We ran HISS on InGa3AlN5 [R3m, #160] and found that its unit cell volume (hexagonal axes, 30 atoms) is 351.8 Å³.

We ran LDA on TiRuAl4 [Amm2, #38] and found that its unit cell volume (Z = 2) is 173.3 Å³.

We ran r2SCAN on BaTaPO2 [P4/mmm, #123] and found that its unit cell volume is 86.00 Å³, its number of atoms in the cell is 5 and its volume per atom is 17.20 Å³.

We ran PBEsol on Pt2Cu [I41/amd] and found that its unit cell volume is 190.7 Å³ and its number of formula units Z is 4.